Calculated properties

Formula & Symmetry & Case & Theory & Remark & Result \\
\hline
Aurivillius-phase CaBi$_{2}$Ta$_{2}$O$_{9}$ & Cmc2$_{1}$ & nitrogen replacing oxygen ($\mathrm{N_{O}}$), 8b position, fractional coordinates 0.09, 0.45, 0.15, optimal growth conditions for forming the defect & r2SCAN with HSE06 band edges & - & defect formation energy at mid-gap 3.10 eV \\
Ni$_{2}$CrS$_{4}$(011) surface & Imma & - & r2SCAN meta-GGA & - & work function φ 5.7 eV \\
Sr$_{2}$MnN$_{3}$ & Cmce & - & r2SCAN shifted to the HSE06 gap & - & calculated absorption onset energy minus bandgap 0.04 eV; threshold energy for direct absorption of 10 per micrometer 1.90 eV; direct contribution to the absorption coefficient at 589 nm 16 per μm; ideal solar cell efficiency for a 0.5 μm thick absorber with direct absorption only 28.5 % \\
Ag2AuTe5 & C2/m & - & r2SCAN+rVV10 & - & modulus of rigidity (G) 20.7 GPa; Young's modulus E 56.0 GPa; lateral contraction ratio ν 0.35; crystallographic density D$_{x}$ 8.23 g/cm3; bulk modulus of elasticity 61.6 GPa; universal anisotropy index A^U 1.9 \\
cubic CdF$_{2}$(110)/hexagonal GaN(11$\bar{2}$0) interface, fit 3 & - & - & r2SCAN+rVV10 with HSE06 band edges & - & valence-band offset (CdF$_{2}$ minus GaN) -3.54 eV; conduction-band offset (CdF$_{2}$ minus GaN) -1.51 eV \\
hexagonal AlN(10$\bar{1}$0) on top of rhombohedral TeO$_{3}$(10$\bar{1}$1) & - & - & r2SCAN+rVV10 & - & work per unit area to separate the interface into two free surfaces 3.45 J m-2; shortest interatomic distance across the interface 1.52 Å; interfacial dipole -0.586 eV \\
cubic Laves phase TaCr$_{2}$ & - & +2.25% equibiaxial strain in (111), other strain components zero & PET-OMat-S (machine-learned potential) & - & frequency of the lowest Γ-point optical mode (negative values denote imaginary frequencies) 137.5 cm^-1 \\
RaVSe3 & Cmc21 & - & r2SCAN meta-GGA & - & crystallographic density D$_{x}$ 6.23 g/cm3; energy above the convex hull of competing phases -6 meV/atom; E$_{coh}$ 4.20 eV per atom \\
Mg$_{8}$Pd$_{2}$Bi & C2/m & - & r2SCAN meta-GGA & - & Drude plasma frequency 4.70 eV; √⟨v_F²⟩ 6.88 ×10⁵ m/s; ρ$_{0}$ × λ 16.3 ×10⁻¹⁶ Ω m²; smallest intraband plasma frequency 4.23 eV; maximum Drude plasma frequency 5.17 eV; resistivity–mean free path product along the best axis 14.0 ×10⁻¹⁶ Ω m² \\
UCo2Ge2 & P4/mmm & - & r2SCAN meta-GGA & doubtful & net magnetization 0.0 Bohr magnetons per atom \\
Cs4CdZnSn2 & C2/m & - & r2SCAN meta-GGA & - & atomic volume 46 Å³ per atom \\
ZB InP & - & magnesium–oxygen defect pair ($\mathrm{Mg_{In}}$–$\mathrm{O_{P}}$) & HSE06 hybrid DFT & - & total magnetisation (charge state 0) 0 Bohr magnetons \\
KAg$_{2}$YBr$_{6}$ & R3 & - & r2SCAN+rVV10 & - & per-atom electron population of the occupied K(3p) states 6.0; barycentre of the filled part of the K 3p band referenced to the valence band edge E$_{v}$ -12.84 eV; per-atom electron population of the occupied Ag(4d) states 9.9; barycentre of the filled part of the Ag 4d band referenced to the valence band edge E$_{v}$ -2.31 eV; per-atom electron population of the occupied Y(4d) states 1.6; per-atom electron population of the occupied Br(4p) states 5.5 \\
ScCrS$_{3}$(0001) surface & R$\bar{3}$ & terminated by Cr over 3 S, from the bulk band edges & r2SCAN meta-GGA & - & surface EA 6.2 eV \\
Hg2Ni2OF6 & Fd-3m & - & r2SCAN+U & - & Néel temperature T$_{N}$ 2.6 K; magnetic transition temperature (MFA) 28 K; Curie–Weiss θ -84 K; magnon bandwidth 14 meV \\
LaAu$_{3}$Zn$_{9}$ & C2/m & - & r2SCAN meta-GGA & - & ρλ figure of merit along the worst transport axis 17.3 ×10⁻¹⁶ Ω m² \\
Ti$_{2}$MoFe$_{6}$ & P6$_{3}$/mmc & double counting: fixed, bands: pbesol, kelvin: 600 & PBEsol+DMFT at 600 K with a fixed double counting & - & magnetic-ion contribution to the states at the poorer edge of the DMFT gap (0 if there is no gap or a wide band sets it) 0.00 % \\
Sr3Au8 & Immm & - & r2SCAN meta-GGA & - & imaginary part of the dielectric constant due to interband transitions at 3 eV 7.1; imaginary part of the dielectric constant due to interband transitions at 5 eV 4.9 \\
CsAcNb2O7 & P4/mmm & - & r2SCAN meta-GGA & - & formation energy relative to the convex hull 0.0 meV/atom; E$_{coh}$ 6.48 eV per atom; crystallographic density D$_{x}$ 6.20 g/cm3; formation energy with SOC -3.114 eV per atom \\
IrSb$_{2}$ & Fm$\bar{3}$m & - & MACE-MPA-0 (machine-learned potential) & - & frequency of the lowest Γ-point optical mode (negative values denote imaginary frequencies) 131.9 cm^-1 \\
CsLiPaTe$_{3}$ & P2$_{1}$/m & - & r2SCAN+rVV10 & - & formation energy relative to the convex hull 5 meV/atom; E$_{coh}$ 4.02 eV per atom; crystallographic density D$_{x}$ 5.42 g/cm3; formation energy with SOC -1.217 eV per atom \\
W2MnFe5B2 & P4/mbm & - & r2SCAN meta-GGA & - & net magnetization 0.095 T; degree of spin polarisation at the Fermi energy -8 % \\
Y$_{2}$MoO$_{3}$(SeO$_{3}$)$_{3}$ & P$\bar{1}$ & nitrogen replacing oxygen ($\mathrm{N_{O}}$), 2i site at (0.08, 0.6, 0.38) & HSE06 hybrid DFT & - & (0/+1) level relative to the valence band maximum 1.69 eV; (0/+1) level's depth below the conduction band minimum 2.50 eV; (-1/0) level relative to the valence band maximum 1.99 eV; (-1/0) level's depth below the conduction band minimum 2.19 eV \\
Cs2CuMnBr6 & P4/nmm & - & r2SCAN+U+rVV10 & - & electron DOS mass m$_{de}$ 2.4 mₑ; effective conduction band density of states (300 K) 9.3e+19 per cm³; energy separation to the next conduction band of the same spin 0.00 eV; energy separation to the opposite-spin conduction band minimum 2.58 eV; hole effective mass 0.73 mₑ; hole DOS effective mass 1.2 mₑ \\